When C10H22N4O10 (space group C2) is calculated with r2SCAN+rVV10, the electron DOS effective mass is 7.9 m0, the N_c at 300 K is 5.6e+20 per cm³, the energy separation to the next conduction band is 1.13 eV, the m_h* is 14 m0, the hole DOS effective mass is 12 m0 and the valence-band effective DOS at 300 K is 1.1e+21 per cm³.
We ran r2SCAN meta-GGA on Ca2LaGaO (space group P4/mmm) and found that its Fermi-level density of states is 0.16 per eV per atom.
When the (10-1) surface of C8H16FeN4Na2O4S2 (space group P21/c) (ending in 2 H (out of 3 H) over CH, half a plane of H6O4N2, S, CN, C2H, 3 H, Na2Fe, H (out of 3 H) and CH) is calculated with r2SCAN+rVV10, the surface energy γ is 0.25 J m-2.
We ran r2SCAN meta-GGA on Pt2GaGe (space group P2_1/m) and found that its PDOS(E_F) of platinum 5d orbitals per eV per atom of Pt is 0.14, its PDOS(E_F) of gallium 4s orbitals per eV per atom of Ga is 0.026, its PDOS(E_F) of gallium 4p orbitals per eV per atom of Ga is 0.15, its PDOS(E_F) of germanium 4s orbitals per eV per atom of Ge is 0.050 and its PDOS(E_F) of germanium 4p orbitals per eV per atom of Ge is 0.17.
When YFeC (space group P4_2/mmc) is calculated with r2SCAN meta-GGA, the average Y Bader charge is 1.81 e, the average Fe Bader charge is 0.05 e and the average C Bader charge is -1.86 e.
We ran PET-OMAD-S+D3(BJ) (machine-learned potential) on InAlTe3 (space group P2_1/m) (remark: doubtful: it relaxed to a cell whose proportions differ from the given one's by over 8%) and found that its lowest q = 0 optical phonon frequency ν_opt (minus sign if imaginary) is 24.29 cm-1.
We ran r2SCAN+rVV10 on Pm-3m SmRh(110) on R-3m Ba3Nb2O8(01-15) (remark: this method failed a lab check: work of separation) and found that its work of separation is 1.36 J m-2.
When Mn2Co4Ga2C(101) surface (space group I4/mmm) (4.2 Å thick film) is calculated with r2SCAN meta-GGA (remark: doubtful), the WF is 4.33 eV.
We ran r2SCAN+rVV10 on C10H18N2O7 (space group Pc) and found that its elastic tensor component C46 is 2.7 GPa.
We ran r2SCAN meta-GGA on AgGa (space group Pmmn) and found that its ρλ figure of merit along the worst transport axis is 12.6 ×10⁻¹⁶ Ω m².
When AgHgF3 (space group R3c) is calculated with r2SCAN meta-GGA, the first-neighbor distance r(Hg–F) is 2.26 Å and the first-neighbor distance r(Ag–F) is 2.34 Å.
We ran r2SCAN+rVV10 on Tl3ScNp2Te6 (space group C2/m) and found that its electron DOS effective mass is 3.3 m0, its N_c at 300 K is 1.5e+20 per cm³, its CB1–CB2 separation within the CBM spin channel is 0.00 eV, its m_h* is 0.35 m0, its hole DOS effective mass is 0.36 m0 and its valence-band effective DOS at 300 K is 5.4e+18 per cm³.
When VPdS2 (space group P-6m2) is calculated with PET-OMAD-S (machine-learned potential), the C44 is 27.77 GPa, the Hill-averaged Poisson ratio is 0.327, the v_L (polycrystal) is 5.490 km s⁻¹, the polycrystalline transverse sound velocity is 2.784 km s⁻¹ and the Debye characteristic temperature from elastic data is 375.7 K.
We ran r2SCAN meta-GGA on CaBiGaB2O7 (space group Cmm2) (remark: signs depend on the cell's orientation) and found that its r51^ion is -5.16 pm/V, its r13^ion is -2.21 pm/V, its r42^ion is 0.79 pm/V, its r23^ion is 0.53 pm/V and its r33^ion is -0.33 pm/V.
When CaNaAuGeS4 (space group C2) (biaxially strained by -4.5% in the (010) plane) is calculated with HSE06 hybrid DFT, the CBM effective mass is 0.49 m0.
We ran r2SCAN+rVV10 on Rb2CoTiS4 (space group Fddd) and found that its CBM effective mass is 2.30 m0.
When CoNi2 (space group C2/m) is calculated with r2SCAN meta-GGA, the magnetic moment is 1.09 μB/atom.
We ran r2SCAN+rVV10 on CdCON2H4Cl2 (space group P-1) and found that its O quadrupolar coupling constant C_Q (absolute value) is 8.00 MHz and its highest-frequency O NQR line is 2.30 MHz.
We ran rev-vdW-DF2 on the neutral v_As defect (site 2 of 2) in Y4As3Te (space group P6_3/mmc) (48-atom simulation cell, with respect to the elemental phases) (remark: doubtful: it includes the strain energy of another functional's geometry) and found that its defect formation energy is 4.11 eV.
When KTl2Cu2F7 (space group I4/mmm) is calculated with r2SCAN+U, the principal component of the electric field gradient at the copper site is 29.0 ×10²¹ V/m², the η_Q(Cu) is 0.00, the Cu quadrupolar coupling constant C_Q (absolute value) is 154 MHz and the highest-frequency Cu NQR line is 77.1 MHz.
We ran r2SCAN meta-GGA on Tl3PaV2S6 (space group C2/m) and found that its energy separation to the next valence band of the same spin is 0.00 eV.
When Gd2HfO5 (space group Pnma) is calculated with HSE06 hybrid DFT, the calculated energy band gap is 5.43 eV.
When TiPO4 (space group Pnma) is calculated with r2SCAN+U, the electron occupation of the 3d subshell per titanium atom is 2.1, the DOS-weighted average of E − E_VBM over occupied Ti 3d states is -3.07 eV, the electron occupation of the 3p subshell per phosphorus atom is 1.0, the DOS-weighted average of E − E_VBM over occupied P 3p states is -7.48 eV, the electron occupation of the 2p subshell per oxygen atom is 5.0 and the DOS-weighted average of E − E_VBM over occupied O 2p states is -5.18 eV.
We ran r2SCAN+U on VSb3(PO4)4 (space group Pm) and found that its volume scaling exponent of the magnetic moment is 0.12 and its K is 37.0 GPa.
When DyAsSe (space group Pnma) (at 600 K) is calculated with r2SCAN meta-GGA, the frequency at which the normalised accumulated lattice thermal conductivity for 100 nm crystallites reaches 50% is 81 cm-1 and the frequency at which the normalised accumulated lattice thermal conductivity for 100 nm crystallites reaches 90% is 147 cm-1.
We ran HSE06 hybrid DFT on Ba3Bi2 (space group P-3m1) and found that its calculated energy band gap is 0.59 eV.
We ran r2SCAN meta-GGA on La2AgAl (space group P4/mmm) and found that its reflectivity (450 nm) is 53 %, its reflectivity (550 nm) is 63 %, its reflectivity (633 nm) is 64 % and its reflectivity (650 nm) is 64 %.
When p-type transport in ordered AlSb0.5P0.5 (space group I-42d) is calculated with r2SCAN with spin–orbit coupling, the Seebeck coefficient (1e+18 cm⁻³ doping, 600 K) is 619 uV/K, the Seebeck coefficient (1e+19 cm⁻³ doping, 600 K) is 424 uV/K, the Seebeck coefficient (1e+20 cm⁻³ doping, 600 K) is 244 uV/K and the Seebeck coefficient (1e+21 cm⁻³ doping, 600 K) is 105 uV/K.
When K4YNp3S8 (space group R-3m) is calculated with r2SCAN+rVV10, the average K Bader charge is 0.80 e, the average Y Bader charge is 2.02 e, the average Np Bader charge is 1.88 e and the average S Bader charge is -1.36 e.
When SrCuAs(10-10) (P6_3/mmc) on GeO2(100) (P4_2/mnm) is calculated with r2SCAN+rVV10, the work of separation is 0.59 J m-2, the shortest nearest-neighbour distance across the interface is 1.97 Å and the interface dipole is -1.63 eV.
We ran r2SCAN+D3(BJ) on C4H4O2 (space group P-1) (at 2 GPa) and found that its CBM effective mass is 2.63 m0.
We ran r2SCAN meta-GGA on YbCu4Cd (space group F-43m) and found that its Fermi-level density of states is 0.72 per eV per atom.